r²SCAN predicts that orthorhombic LaRh2Pt3 (space group Cmmm) has a unit-cell volume of 217.4 Å³ and a number of atoms in the cell of 12. r²SCAN predicts that orthorhombic Cs2Cd3Te4 (space group Ibam) has a unit-cell volume (36 atoms) of 1420 Å³. r²SCAN gives hexagonal NaBrF2 (space group P63/mmc) a unit-cell volume (Z = 2) of 144.6 Å³. PBEsol gives Hf2WSb (space group P4/mmm) a unit-cell volume (4 atoms) of 77.37 Å³. r²SCAN gives Ca2La2Sb3 (space group I213) a unit-cell volume of 902.2 Å³ and a number of formula units Z of 4. r²SCAN+rVV10 predicts that rhombohedral KNaTeO3 (space group R3c) has a unit-cell volume (hexagonal axes, Z = 6) of 606.2 Å³. r²SCAN+U+rVV10 predicts that trigonal CsPuVCl6 (space group P312) has a unit-cell volume (Z = 1) of 304.3 Å³. r²SCAN predicts that orthorhombic Cd3Se2S (space group Cmc21) has a unit-cell volume (Z = 4) of 665.3 Å³. HSE06 gives rhombohedral LiCa2AgCl6 (space group R3) a unit-cell volume (hexagonal axes, Z = 3) of 750.1 Å³. r²SCAN predicts that orthorhombic CaBi4O9 (space group Cmc21) has a unit-cell volume (56 atoms) of 814.2 Å³ and a volume per atom of 14.54 Å³. r²SCAN predicts that monoclinic Fe2S3N (space group Cc) has a unit-cell volume (24 atoms) of 284.4 Å³ and a volume per atom of 11.85 Å³. Stillinger-Weber (force field) gives Cd6S5Se (space group P3m1) a unit-cell volume of 303.5 Å³, a number of formula units Z of 1 and a volume per atom of 25.29 Å³. vdW-DF3-opt2 predicts that orthorhombic IrPt3 (space group Cmmm) has a unit-cell volume of 120.4 Å³ and a number of formula units Z of 2. r²SCAN predicts that orthorhombic CoCuInSb (space group Pmn21) has a unit-cell volume (Z = 2) of 132.9 Å³. PET-OMat (a learned potential that was trained on PBE), at its own relaxed structure and not DFT's predicts that alpha-InCl (space group P213) has a unit-cell volume (64 atoms) of 1985 Å³ and a volume per atom of 31.01 Å³. r²SCAN predicts that hexagonal Hf5ZrN6 (space group P-6m2) has a unit-cell volume of 139.2 Å³ and a number of atoms in the cell of 12. PBE predicts that rhombohedral hafnium nitride chloride (HfNCl) (space group R-3m) has a unit-cell volume (hexagonal axes, 18 atoms) of 346.9 Å³. LAK gives zinc-blende indium antimonide (space group F-43m) a unit-cell volume (8 atoms) of 301.5 Å³. r²SCAN gives cubic potassium manganese chloride (KMnCl3) (space group Pm-3m) a unit-cell volume (Z = 1) of 124.9 Å³ and a volume per atom of 24.98 Å³. PBEsol predicts that tetragonal Sc3FeCo8Al4 (space group I4/mmm) has a unit-cell volume (Z = 2) of 395.5 Å³. r²SCAN predicts that LaGd5IrSe2 (space group Amm2) has a unit-cell volume (Z = 2) of 471.7 Å³. HSE06 gives Cs2NaLuF6 (space group Fm-3m) a unit-cell volume (40 atoms) of 746.0 Å³. SevenNet-l3i5+D3(BJ) (machine-learned potential) predicts that 2H epsilon-gallium selenide has a unit-cell volume of 196.3 Å³ and a number of formula units Z of 4. MACE-MPA-0 (machine-learned potential) gives trigonal Cu4Pd3Sn3 (space group P3m1) a unit-cell volume (Z = 1) of 182.0 Å³.